We ran r2SCAN+U+rVV10 shifted to the HSE06 gap on Cs3Mn2SnBr9 (P-3m1) and found that its refractive index at long wavelengths is 1.99, its electronic permittivity is 3.95, its refractive index at 589 nm is 2.08, its birefringence at long wavelengths is 0.002, its birefringence at 589 nm is 0.003 and its Abbe number is 13.

When InSb₄F₁₃ (I4̄) is calculated with r2SCAN shifted to the HSE06 gap, the refractive index at long wavelengths is 1.72, the electronic permittivity is 2.97, the refractive index at 589 nm is 1.76, the birefringence at long wavelengths is 0.026, the birefringence at 589 nm is 0.028 and the Abbe number is 29.

We ran r2SCAN+rVV10 shifted to the HSE06 gap on C₄H₄CdN₆S₄ (C2/c) and found that its refractive index at long wavelengths is 2.00, its electronic permittivity is 4.01, its refractive index at 589 nm is 2.08, its birefringence at long wavelengths is 0.479, its birefringence at 589 nm is 0.561 and its Abbe number is 17.

When ZnVCl₄ (P2/m) is calculated with r2SCAN+U+rVV10 shifted to the HSE06 gap, the refractive index at long wavelengths is 1.89, the electronic permittivity is 3.58, the refractive index at 589 nm is 1.93, the birefringence at long wavelengths is 0.080, the birefringence at 589 nm is 0.092 and the Abbe number is 35.

When Sm3NiAlS7 (P63) is calculated with r2SCAN shifted to the HSE06 gap, the refractive index at long wavelengths is 2.46, the electronic permittivity is 6.03, the refractive index at 589 nm is 2.58, the birefringence at long wavelengths is 0.024, the birefringence at 589 nm is 0.049 and the Abbe number is 14.

We ran r2SCAN+rVV10 shifted to the HSE06 gap on Ag₃(AsF₆)I₂ (C2/m) and found that its refractive index at long wavelengths is 1.92, its electronic permittivity is 3.69, its refractive index at 589 nm is 1.98, its birefringence at long wavelengths is 0.128, its birefringence at 589 nm is 0.151 and its Abbe number is 21.

When Na₄CdP₂ (R3̄m) is calculated with r2SCAN+rVV10 shifted to the HSE06 gap, the refractive index at long wavelengths is 2.41, the electronic permittivity is 5.82, the refractive index at 589 nm is 2.88, the birefringence at long wavelengths is 0.617, the birefringence at 589 nm is 0.915 and the onset of direct absorption at 1 per μm is 2.00 eV.

We ran r2SCAN+U shifted to the HSE06 gap on CrVF₅ (C2/c) and found that its refractive index at long wavelengths is 1.59, its electronic permittivity is 2.54, its refractive index at 589 nm is 1.68, its birefringence at long wavelengths is 0.141, its birefringence at 589 nm is 0.243 and its onset of direct absorption at 1 per μm is 2.28 eV.

When CsK₂Sc(PO₄)₂ (P3̄m1) is calculated with r2SCAN shifted to the HSE06 gap, the refractive index at long wavelengths is 1.65, the electronic permittivity is 2.74, the refractive index at 589 nm is 1.67, the birefringence at long wavelengths is 0.011, the birefringence at 589 nm is 0.012 and the Abbe number is 61.

When CsCrP₂S₇ (C2) is calculated with r2SCAN shifted to the HSE06 gap, the refractive index at long wavelengths is 2.19, the electronic permittivity is 4.78, the refractive index at 589 nm is 2.29, the birefringence at long wavelengths is 0.189, the birefringence at 589 nm is 0.242 and the Abbe number is 14.

When Mg₂NF (I4₁/amd) is calculated with r2SCAN shifted to the HSE06 gap, the refractive index at long wavelengths is 1.82, the electronic permittivity is 3.30, the refractive index at 589 nm is 1.86, the birefringence at long wavelengths is 0.035, the birefringence at 589 nm is 0.043 and the Abbe number is 27.

We ran r2SCAN+rVV10 shifted to the HSE06 gap on KAuPuSe₃ (Cmcm) and found that its refractive index at long wavelengths is 3.19, its electronic permittivity is 10.2, its refractive index at 589 nm is 2.27, its birefringence at long wavelengths is 1.006, its birefringence at 589 nm is 1.321 and its onset of direct absorption at 1 per μm is 0.83 eV.

We ran r2SCAN+rVV10 shifted to the HSE06 gap on KLaI₄ (P2/m) and found that its refractive index at long wavelengths is 1.93, its electronic permittivity is 3.71, its refractive index at 589 nm is 2.00, its birefringence at long wavelengths is 0.087, its birefringence at 589 nm is 0.110 and its Abbe number is 16.

We ran r2SCAN+U shifted to the HSE06 gap on Fr₂NaCoF₆ (C2/m) and found that its refractive index at long wavelengths is 1.58, its electronic permittivity is 2.49, its refractive index at 589 nm is 1.60, its birefringence at long wavelengths is 0.008, its birefringence at 589 nm is 0.009 and its Abbe number is 46.

When KSr₂NbO₅ (Immm) is calculated with r2SCAN shifted to the HSE06 gap, the refractive index at long wavelengths is 1.93, the electronic permittivity is 3.71, the refractive index at 589 nm is 1.97, the birefringence at long wavelengths is 0.074, the birefringence at 589 nm is 0.080 and the Abbe number is 27.

We ran r2SCAN+U+rVV10 shifted to the HSE06 gap on HgV₂Cl₄ (C2/m) and found that its refractive index at long wavelengths is 1.89, its electronic permittivity is 3.58, its refractive index at 589 nm is 1.96, its birefringence at long wavelengths is 0.155, its birefringence at 589 nm is 0.216 and its Abbe number is 16.

We ran r2SCAN+rVV10 shifted to the HSE06 gap on C₄H₁₄CuK₂N₆O₈ (P2₁/c) and found that its refractive index at long wavelengths is 1.59, its electronic permittivity is 2.53, its refractive index at 589 nm is 1.60, its birefringence at long wavelengths is 0.200, its birefringence at 589 nm is 0.212 and its Abbe number is 55.

We ran r2SCAN shifted to the HSE06 gap on ordered Ba₀.₅Ca₀.₅F₂ (P4/mmm) and found that its refractive index at long wavelengths is 1.49, its electronic permittivity is 2.23, its refractive index at 589 nm is 1.50, its birefringence at long wavelengths is 0.006, its birefringence at 589 nm is 0.006 and its Abbe number is 95.

We ran r2SCAN+rVV10 shifted to the HSE06 gap on C15H9NO6 (P-1) and found that its refractive index at long wavelengths is 1.93, its electronic permittivity is 3.72, its refractive index at 589 nm is 2.05, its birefringence at long wavelengths is 0.568, its birefringence at 589 nm is 0.662 and its onset of direct absorption at 1 per μm is 2.60 eV.

We ran r2SCAN+U shifted to the HSE06 gap on KFe(SeO₄)₂ (R3̄) and found that its refractive index at long wavelengths is 1.77, its electronic permittivity is 3.14, its refractive index at 589 nm is 1.81, its birefringence at long wavelengths is 0.001, its birefringence at 589 nm is 0.002 and its Abbe number is 26.

We ran r2SCAN+rVV10 shifted to the HSE06 gap on C8H10MnN4O6 (P21/c) and found that its refractive index at long wavelengths is 1.69, its electronic permittivity is 2.85, its refractive index at 589 nm is 1.71, its birefringence at long wavelengths is 0.309, its birefringence at 589 nm is 0.329 and its Abbe number is 40.

We ran r2SCAN+rVV10 shifted to the HSE06 gap on K₂MoOS₃ (Pnma) and found that its refractive index at long wavelengths is 2.22, its electronic permittivity is 4.94, its refractive index at 589 nm is 2.46, its birefringence at long wavelengths is 0.267, its birefringence at 589 nm is 0.469 and its onset of direct absorption at 1 per μm is 2.57 eV.

When YBiO₂Br₂ (P4mm) is calculated with r2SCAN shifted to the HSE06 gap+SOC, the refractive index at long wavelengths is 2.28, the electronic permittivity is 5.18, the refractive index at 589 nm is 2.38, the birefringence at long wavelengths is 0.147, the birefringence at 589 nm is 0.171 and the Abbe number is 16.

We ran r2SCAN+rVV10 shifted to the HSE06 gap on K₂CdCl₄ (Pbam) and found that its refractive index at long wavelengths is 1.67, its electronic permittivity is 2.79, its refractive index at 589 nm is 1.69, its birefringence at long wavelengths is 0.012, its birefringence at 589 nm is 0.013 and its Abbe number is 42.